Computed values

r²SCAN run on YSc₂AlS₆ [R3], at 600 K finished: median mean free path of heat-carrying phonons = 22 nm, thermal-conductivity-weighted median phonon group velocity = 3.1 km s⁻¹, median lifetime of the phonons responsible for heat conduction = 5.4 ps
r2SCAN+rVV10 run on CrAsS3 [Pnma], at 600 K finished: median mean free path of heat-carrying phonons = 9.8 nm, thermal-conductivity-weighted median phonon group velocity = 2.3 km s⁻¹, median lifetime of the phonons responsible for heat conduction = 4.1 ps
r2SCAN+U run on Cr(SO₄)F [C2/c], at 300 K finished: median mean free path of heat-carrying phonons = 30 nm, thermal-conductivity-weighted median phonon group velocity = 3.6 km s⁻¹, median lifetime of the phonons responsible for heat conduction = 6.4 ps
r2SCAN+U run on SrVMoO6 [P1], at 600 K finished: median mean free path of heat-carrying phonons = 8.8 nm, thermal-conductivity-weighted median phonon group velocity = 3.1 km s⁻¹, median lifetime of the phonons responsible for heat conduction = 2.5 ps
r²SCAN run on ScGe2 [Cmcm], at 600 K finished: median mean free path of heat-carrying phonons = 15 nm, thermal-conductivity-weighted median phonon group velocity = 2.8 km s⁻¹, median lifetime of the phonons responsible for heat conduction = 5.2 ps
r²SCAN run on M'-fergusonite HoTaO₄, at 600 K finished: median mean free path of heat-carrying phonons = 11 nm, thermal-conductivity-weighted median phonon group velocity = 2.7 km s⁻¹, median lifetime of the phonons responsible for heat conduction = 3.8 ps
r²SCAN run on Ta₆S [P1̄], at 600 K finished: median mean free path of heat-carrying phonons = 29 nm, thermal-conductivity-weighted median phonon group velocity = 2.2 km s⁻¹, median lifetime of the phonons responsible for heat conduction = 12 ps
r2SCAN+U run on Fe(TeO3)F [P21/c], at 600 K finished: median mean free path of heat-carrying phonons = 21 nm, thermal-conductivity-weighted median phonon group velocity = 2.5 km s⁻¹, median lifetime of the phonons responsible for heat conduction = 6.9 ps